When W2ZrS2Se4 [P3m1] is calculated with HSE06+D3(BJ), the calculated band gap is 0.00 eV.

When a Ba vacancy in orthorhombic barium fluoride [Pnma] (at the allowed chemical potentials that minimize its formation energy) is calculated with r²SCAN with HSE06 band edges, the formation energy in the +1 charge state with the Fermi level at the valence band maximum is 3.13 eV, the formation energy in the -1 charge state with the Fermi level at the valence band maximum is 3.90 eV and the formation energy in the -2 charge state with the Fermi level at the valence band maximum is 6.49 eV.

When Sc$_3$HfZn$_8$ intermetallic [P3m1] is calculated with r2SCAN, the ρ × λ (worst axis) is 18.6 ×10⁻¹⁶ Ω m² and the degree of spin polarization of the current is -30 %.

When a neutral V vacancy in V2W2CN3 [Fmm2] (24-atom cell) is calculated with r2SCAN, the average outward breathing displacement of the defect's nearest neighbours is 0.067 Å and the maximum host-atom displacement is 0.085 Å.